DFT results

## Hg3V2O8 [Cmce]
DFT-r2SCAN results
Raman scattering efficiency of the strongest peak above 50 cm⁻¹: 394.7 10⁻⁹ per cm and steradian
differential Raman cross-section per unit volume summed over all non-LO lines above 50 cm⁻¹: 1702.6 10⁻⁹ per cm and steradian
strongest-peak-to-total Raman area ratio A_peak/A_total: 23 %
maximum phonon frequency ω_max at the Gamma point (no NAC): 898 cm⁻¹